Q: What does BLYP give for CdCN2 in No. 12?
A: The volume of the unit cell is 115.3 Å³ and the number of atoms in the cell is 8.

Q: What does DFT (r2SCAN) give for WVC2 in No. 160?
A: The unit cell volume (hexagonal axes) is 580.2 Å³ and the number of formula units Z is 15.

Q: What does DFT (LDA) give for AlKS2 in No. 115?
A: The cell volume (4 atoms) is 99.83 Å³.

Q: What does DFT (r2SCAN) give for Ga2Si2O7 in P-1?
A: The volume of the unit cell (Z = 1) is 121.0 Å³.

Q: What does DFT (r2SCAN) give for CuFeGe in No. 129?
A: The unit cell volume is 79.86 Å³, the number of atoms in the cell is 6 and the volume per atom is 13.31 Å³.

Q: What does hybrid DFT (HSE06) give for Cu3ScSe3 in R-3?
A: The unit cell volume (hexagonal axes, Z = 6) is 790.9 Å³.

Task: estimate the SCAN result for Pd7Ta in No. 12.
Answer: conventional cell volume 238.5 Å³ and number of atoms in the cell 16

Q: What does MACE-MPA-0 (machine-learned potential) give for V6OsGe in Pm-3?
A: The cell volume (8 atoms) is 106.9 Å³.

Task: estimate the hybrid DFT (HSE06) result for TaNb5 in No. 12.
Answer: conventional cell volume 214.4 Å³ and number of atoms in the cell 12

Q: What does DFT (LDA) give for Zn2HgTe3 in No. 5?
A: The unit-cell volume is 312.1 Å³, the number of formula units Z is 2 and the volume per atom is 26.01 Å³.

Q: What does PET-OMAD-S (machine-learned potential) give for InCuLiS3 in No. 44?
A: The cell volume V (12 atoms) is 220.1 Å³ and the volume per atom is 18.34 Å³.

Q: What does hybrid DFT (HSE06) give for MgRbP in No. 129?
A: The unit cell volume is 160.8 Å³ and the number of atoms in the cell is 6.

Q: What does PET-OMat-S (machine-learned potential) give for ZnMg2O3 in No. 63?
A: The volume of the unit cell is 235.9 Å³, the number of atoms in the cell is 24 and the volume per atom is 9.831 Å³.

Q: What does r2SCAN+SOC give for rhombohedral NiLaO3?
A: The cell volume V (hexagonal axes, Z = 6) is 333.5 Å³.

Q: What does DFT (r2SCAN) give for Al3Be2PdTh3 in No. 189?
A: The volume of the conventional unit cell (Z = 1) is 183.9 Å³.

Q: What does revPBE give for 4H-Au in No. 194?
A: The cell volume is 74.35 Å³ and the number of atoms in the cell is 4.

Q: What does rev-vdW-DF2 give for Na6Pd3TeS5 in Cm?
A: The unit cell volume (30 atoms) is 651.3 Å³ and the volume per atom is 21.71 Å³.

Task: estimate the r2SCAN+rVV10 result for SrCo2SiP in I4mm.
Answer: unit-cell volume 161.8 Å³ and number of atoms in the cell 10

Q: What does DFT (r2SCAN) give for Ru3Ti2Y in No. 123?
A: The unit cell volume is 96.12 Å³ and the number of atoms in the cell is 6.

Q: What does optB86b-vdW give for Na4Bi2Te in I4/mmm?
A: The conventional cell volume (Z = 2) is 416.8 Å³ and the volume per atom is 29.77 Å³.

Task: estimate the DFT (LDA) result for GaNF in No. 12.
Answer: conventional cell volume 194.4 Å³, number of formula units Z 4 and volume per atom 16.20 Å³

Task: estimate the PET-OMAD-S+D3(BJ) (machine-learned potential) result for cubic TiSrO3.
Answer: volume of the unit cell (5 atoms) 57.65 Å³

Q: What does DFT (r2SCAN) give for Cu2La in No. 191?
A: The volume of the conventional unit cell (Z = 1) is 61.92 Å³ and the volume per atom is 20.64 Å³.

Task: estimate the DFT (PBEsol) result for NbTaV2C4 in No. 123.
Answer: unit cell volume 80.06 Å³, number of formula units Z 1 and volume per atom 10.01 Å³

Q: What does DFT (r2SCAN) give for Ga3Ru2Sr2 in No. 12?
A: The unit cell volume (14 atoms) is 301.3 Å³.

Task: estimate the PET-OMat-S (machine-learned potential) result for Al3GaSc2N6 in No. 12.
Answer: cell volume 236.2 Å³, number of atoms in the cell 24 and volume per atom 9.843 Å³

Task: estimate the DFT (r2SCAN) result for Na3AsF6 in No. 12.
Answer: unit cell volume (Z = 4) 570.8 Å³

Q: What does DFT (PBEsol) give for Ta5V3 in P4/mmm?
A: The unit-cell volume is 127.6 Å³, the number of formula units Z is 1 and the volume per atom is 15.94 Å³.

Q: What does DFT (r2SCAN) give for Th2O2S in No. 164?
A: The unit-cell volume (5 atoms) is 92.70 Å³.

Task: estimate the hybrid DFT (HSE06) result for Ga2AsSb in No. 122.
Answer: unit cell volume (16 atoms) 412.5 Å³ and volume per atom 25.78 Å³

Task: estimate the rev-vdW-DF2 result for ZrTe2 in P63mc.
Answer: conventional cell volume 182.5 Å³ and number of atoms in the cell 6

Q: What does EAM (force field) give for Ni2Pt in No. 164?
A: The volume of the conventional unit cell is 36.12 Å³ and the number of atoms in the cell is 3.